Computed values

- orthorhombic Ca$_3$Ir$_2$As$_3$ (space group No. 63), iridium-193 Mössbauer spectra: r2SCAN meta-GGA Ir isomer shift relative to Ir metal 0.05 mm/s
- monoclinic MgIrGa$_3$ (space group No. 11), iridium-193 Mössbauer spectra: r2SCAN meta-GGA Ir isomer shift relative to Ir metal 0.01 mm/s
- CrIrTe4 (space group C2/m), 193Ir Mössbauer spectrum: r²SCAN+rVV10 Ir isomer shift relative to Ir metal -0.60 mm/s
- monoclinic IrP$_3$O$_9$ (space group No. 9), iridium-193 Mössbauer spectra: r2SCAN meta-GGA Ir isomer shift relative to Ir metal -2.80 mm/s
- rhombohedral BaIr$_6$Ga$_{12}$ (space group No. 166), iridium-193 Mössbauer spectra: r2SCAN meta-GGA Ir isomer shift relative to Ir metal -0.13 mm/s
- cubic HfNbMoIr (space group No. 216), iridium-193 Mössbauer spectra: r2SCAN meta-GGA Ir isomer shift relative to Ir metal 1.33 mm/s, nuclear quadrupole splitting of Ir 0.00 mm/s
- orthorhombic Ir$_2$Zn$_5$Ga (space group No. 71), iridium-193 Mössbauer spectra: r2SCAN meta-GGA Ir isomer shift relative to Ir metal -0.11 mm/s
- tetragonal Y$_2$IrGa (space group No. 123), iridium-193 Mössbauer spectra: r2SCAN meta-GGA Ir isomer shift relative to Ir metal 1.29 mm/s
- orthorhombic Sr$_2$Ir$_2$Zn (space group No. 71), iridium-193 Mössbauer spectra: r2SCAN meta-GGA Ir isomer shift relative to Ir metal 1.50 mm/s
- Zr2IrGa8 (space group P4/mmm), 193Ir Mössbauer spectrum: r2SCAN meta-GGA Ir isomer shift relative to Ir metal -0.11 mm/s
- Y4MgIr (space group F-43m), 193Ir Mössbauer spectrum: r2SCAN meta-GGA Ir isomer shift relative to Ir metal 2.64 mm/s
- La4RhIrTe2 (space group P2/m), 193Ir Mössbauer spectrum: r²SCAN+rVV10 Ir isomer shift relative to Ir metal 3.69 mm/s